DFT results

At the DFT (r2SCAN) level, CrFeSb [#216] shows an average Cr Bader charge of 0.72 e, an average Fe Bader charge of -0.16 e and an average Sb Bader charge of -0.56 e. At the r2SCAN+U level, a (010) slab of VSiO3 [#15] (outermost layer VO2, subsurface VSi2O2) shows a local magnetic moment of the topmost V atoms of 2.25 Bohr magnetons.